trigonal PbSn3Cs4Sb4 (P3m1) / DFT-r2SCAN / V/N 42.1 Å^3/atom
CsRbGeBr4 (I4mm), +2% biaxial strain in the (110) plane, other dimensions held / r²SCAN+D3(BJ)-ATM (remark: without LO-TO splitting) / highest-frequency Γ mode without LO–TO splitting 129 1/cm
monoclinic In2Ag6Mg3 (C2/m) / DFT-r2SCAN / Mg–Ag nearest-neighbor distance 2.75 Å / Ag–In nearest-neighbor distance 2.81 Å
Y2FeS5 (P21/c) / r²SCAN+rVV10 / maximum on-site magnetic moment 3.34 μB / μ_0M 0.00 T / FM stabilisation energy against the most favourable competing order -525 meV per magnetic atom